Computed values

Q: What does r2SCAN meta-GGA give for LiPt₂Be₂ (space group I4/mmm, #139)?
A: The volume is 13.9 Å³/atom.

Task: estimate the r2SCAN meta-GGA result for Sr₂Pt₄GaSb₃ (space group P4̄m2, #115).
Answer: electrons per atom (filled shells, Sb 5s) 1.6, band centre from the Fermi level (filled shells, Sb 5s) -10.23 eV, electrons per atom (filled shells, Sb 5p) 3.6 and band centre from the Fermi level (filled shells, Sb 5p) -3.99 eV

Task: estimate the G0W0 from r²SCAN result for B2 ScIr (space group Pm3̄m, #221) (start: r²SCAN).
Answer: lifetime of electrons at 2 eV by G0W0 13.1 fs, inelastic mean free path of electrons at 2 eV by G0W0 5.2 nm, lifetime of holes at 2 eV by G0W0 16.5 fs, inelastic mean free path of holes at 2 eV by G0W0 9.0 nm and inelastic mean free path of electrons at 5 eV by G0W0 0.9 nm

Q: What does r2SCAN meta-GGA give for Ca₂Ag₄Al₅ (space group Immm, #71)?
A: The nearest neighbours (Ag–Al) is 2.66 Å and the nearest neighbours (Ca–Ag) is 3.10 Å.

Q: What does r2SCAN meta-GGA give for LaPd2Cu (space group Pnma)?
A: The colour CIELAB (L*) is 76, the colour CIELAB (a*) is 0.00, the colour CIELAB (b*) is -1 and the colour CIELAB (C*) is 1.

Task: estimate the r2SCAN meta-GGA result for YCu₃S₃ (space group R3̄, #148).
Answer: electron mass (in the ab plane) 0.86 m_e and electron mass (along c) 0.80 m_e

Q: What does r2SCAN meta-GGA give for ScMgAl₂ (space group P4/mmm, #123) (remark: metallic, and in good metals electrons carry most of the heat)?
A: The bulk over shear modulus is 1.14, the longitudinal sound speed is 7.71 km/s, the transverse sound speed is 4.90 km/s, the mean sound speed is 5.39 km/s, the Debye temperature is 605 K and the minimum lattice thermal conductivity is 1.4 W/(m K).

Task: estimate the r2SCAN meta-GGA result for V₆PtSb (space group Pm3̄, #200).
Answer: plasma frequency 1.29 eV, rms Fermi velocity 0.98 ×10⁵ m/s and resistivity times mean free path 31.9 ×10⁻¹⁶ Ω m²